Simulation summary

r²SCAN run on HfZrFeRh [F-43m] finished: mean Bader charge (Hf) = 1.42 e, mean Bader charge (Zr) = 1.46 e, mean Bader charge (Fe) = -0.98 e, mean Bader charge (Rh) = -1.90 e
r²SCAN+rVV10 run on CsHgNbCl6 [P312] finished: mean Bader charge (Cs) = 0.91 e, mean Bader charge (Hg) = 0.18 e, mean Bader charge (Nb) = 2.41 e, mean Bader charge (Cl) = -0.58 e
r²SCAN run on ordered Na2AgSb0.5P0.5 [Amm2] finished: mean Bader charge (Na) = 0.82 e, mean Bader charge (Ag) = -0.31 e, mean Bader charge (Sb) = -1.30 e, mean Bader charge (P) = -1.33 e
r²SCAN+rVV10 run on Li2YCl5 [Cmcm] finished: mean Bader charge (Li) = 0.92 e, mean Bader charge (Y) = 2.19 e, mean Bader charge (Cl) = -0.80 e